Computed values

Ba2AgAuO4 (space group C2/m)
functional: r²SCAN-L
remark: doubtful: the cell and its end members may not have kept one structure
mixing energy relative to BaAuO$_{2}$ and BaAgO$_{2}$ in the C2/m structure: 43.73 meV atom⁻¹